Computed values

formula & space group & case & experimental value & method & remark & result \\
\hline
Mn$_{2}$GeS$_{4}$ & #141 & bromine incorporated on the sulfur sublattice, 1 in 16 & - & BLYP & - & DOS within ~0.4 eV of E$_{F}$ 0.668 states/eV per atom; spin polarization ratio near the Fermi energy -20.18 %; net spin magnetization integrated over the cell 27.15 Bohr magnetons; largest local magnetic moment (spin contribution) 3.457 Bohr magnetons \\
ScIn$_{2}$Ga & #123 & - & - & r2SCAN & - & ħω_p (intraband, unscreened) 6.31 eV; minimum principal-axis bare plasma energy ħω_p,min 6.04 eV; lowest-energy plasmon 12.82 eV; LSPR quality factor −ε′/ε″ (λ = 633 nm) 0.55; solar absorptance at zero transmittance 31 %; visible light transmittance of a 10 nm film 17 % \\
amorphous Ga0.6Hf0.4O1.24N0.31 on GaN & - & - & - & r2SCAN with hybrid band edges & a learned potential made the glass & hole tunneling barrier 0.546 eV \\
Ni$_{4}$Sb$_{3}$As & #187 & - & - & r2SCAN & - & number of 3d electrons per nickel atom in filled states 8.9; barycentre of the filled part of the Ni 3d band referenced to the Fermi energy -2.32 eV; number of 5s electrons per antimony atom in filled states 1.7; barycentre of the filled part of the Sb 5s band referenced to the Fermi energy -10.05 eV; number of 5p electrons per antimony atom in filled states 3.4; barycentre of the filled part of the Sb 5p band referenced to the Fermi energy -4.15 eV \\
PuIF & P4/nmm & - & - & r2SCAN+rVV10 & - & mean Bader charge on plutonium atoms 1.58 e; mean Bader charge on iodine atoms -0.73 e; mean Bader charge on fluorine atoms -0.85 e \\
PbLa$_{3}$I$_{3}$ & #214 & (100) facet & - & r2SCAN & on (100), C next to La, H to La and Pb & r2SCAN activation energy for dissociation of adsorbed CH$_{4}$ 1.37 eV; E$_{a}$(CH$_{4}$(g) dissociative adsorption, r2SCAN) 1.172 eV; r2SCAN TS energy for CH$_{4}$ dissociation relative to the gas-phase molecule and clean surface 1.17 eV \\
Nb$_{6}$SbTe & #200 & 121Sb Mössbauer spectrum & - & r2SCAN & - & isomeric shift of Sb referred to InSb 3.40 mm/s; Sb quadrupole interaction eQV_zz 0.00 mm/s \\
Lu2Mo3O12 & Pbcn & Cl on O's site, site 8d at 0.17 0.36 0.21, in the growth that favours it most & - & r2SCAN with HSE06 band edges & - & formation energy E$_{f}$ of the defect with charge +1 for a Fermi level at the top of the valence band -2.25 eV; formation energy E$_{f}$ of the defect with charge 0 for a Fermi level at the top of the valence band 1.70 eV; formation energy E$_{f}$ of the defect with charge -1 for a Fermi level at the top of the valence band 7.05 eV \\
parawollastonite (CaSiO3) & P21/c & P on Si's site, site 4e at 0.23 0.16 0.91 & - & DD-RSH-CAM & - & (+1/-1) thermodynamic transition level above the valence band edge 7.17 eV; (+1/-1) thermodynamic transition level below the conduction band edge 1.95 eV \\
4H-PbI$_{2}$ & - & - & PbI2 (P-3m1): refractive index 2.8 (at 589 nm, in the basal plane), refractive index 2.13 (at 589 nm, along c) & r2SCAN+rVV10 shifted to the HSE06 gap & - & ordinary refractive index at 589 nm 2.67; n (E ∥ c, λ = 589 nm) 2.61 \\
KZnB3O6 & P-1, no. 2 & - & - & r2SCAN & - & conduction-band effective mass at 19° from [1−10] 0.49 m_e; conduction-band effective mass at 11° from [01−1] 0.65 m_e; conduction-band effective mass at 10° from [111] 0.68 m_e \\
Sc$_{2}$ZnAl & #123 & +2% biaxial strain in the (110) plane & - & PBEsol & - & volume 19.0 Å³ per atom \\
VSe$_{2}$ & #186 & - & - & rVV10 & - & DOS within ~0.2 eV of E$_{F}$ 0.514 states/eV per atom; spin polarization ratio near the Fermi energy -0.47 %; largest local magnetic moment (spin contribution) 0.799 Bohr magnetons \\
Li$_{3}$SrTcN$_{3}$ & #148 & - & - & HSE06 & - & computed minimum direct band gap 1.67 eV; computed E$_{g}$ (with SOC) 1.61 eV \\
Ba$_{2}$YTaO$_{6}$ & #87 & barium vacancy & - & HSE06 & - & (0/-2) thermodynamic transition level above the valence band edge 0.71 eV; (0/-2) thermodynamic transition level below the conduction band edge 4.35 eV \\
Na$_{2}$BeTe$_{2}$ & #72 & - & - & r2SCAN+rVV10 & - & E above hull 14 meV/atom; cohesive energy E$_{c}$ 3.07 eV/atom; density 3.96 g/cm³; SOC-corrected formation energy -0.825 eV/atom \\
ZnGa$_{2}$GeN$_{4}$ & #121 & aluminum incorporated on the germanium sublattice & - & r2SCAN with HSE06 band edges & further charges may be stable & unpaired electron count at charge 0 1; unpaired electron count at charge -1 0.00 \\
SrPdZnGe2 & I-4m2 & - & - & r2SCAN & - & magnitude of the Pd quadrupole coupling constant 1.06 MHz; highest-frequency Pd NQR line 0.318 MHz; V$_{zz}$ at the Zn nucleus -0.78 ×10²¹ V/m²; EFG asymmetry (Zn) 0.00; magnitude of the Zn quadrupole coupling constant 2.29 MHz; highest-frequency Zn NQR line 0.686 MHz \\
Na$_{2}$MnCl$_{5}$ & #63 & - & - & HSE06 & - & computed minimum direct band gap 2.39 eV \\
RuSbS & P21/c & electrons & - & HSE06+SOC & - & Seebeck coefficient α for a doping density of 1e+18/cm³ at 300 K -605 μV/K; Seebeck coefficient α for a doping density of 1e+19/cm³ at 300 K -408 μV/K; Seebeck coefficient α for a doping density of 1e+20/cm³ at 300 K -225 μV/K; Seebeck coefficient α for a doping density of 1e+21/cm³ at 300 K -118 μV/K \\
rhombohedral BS & - & - & - & r2SCAN+rVV10 & - & shortest B–B distance 1.70 angstrom; minimum B–S interatomic distance 1.95 angstrom \\
C$_{10}$H$_{8}$CaO$_{11}$Zn & #13 & - & - & r2SCAN+rVV10 shifted to the HSE06 gap & - & RI at 589 nm (vibration direction 55° from a) 1.63; n (λ = 589 nm, E at 30° to c) 1.84; refractive index along the b axis at 589 nm 1.89 \\
CuAu(101)/Mo$_{2}$C(111) (ζ-Fe2N structure) & - & - & - & r2SCAN+rVV10 & - & W$_{sep}$ 2.98 J m⁻²; metal–substrate work of adhesion W$_{a}$ (not exceeding 2σ_metal) 2.81 J m⁻²; wetting angle θ 0 °; interfacial distance 1.40 angstrom \\
VIrGe & F-43m & at 300 K & - & r2SCAN & - & phonon thermal conductivity (κ$_{ph}$) 33 W/(m·K); isotopically pure lattice thermal conductivity 34 W/(m·K); κ$_{ph}$ with boundary scattering for 100 nm grains 15 W/(m·K); lattice thermal diffusivity (D$_{lat}$) 14 mm²/s; ρc_v 2.34 MJ/(m³ K); anharmonic linewidth/frequency (heat-capacity-weighted, %) 0.33 \\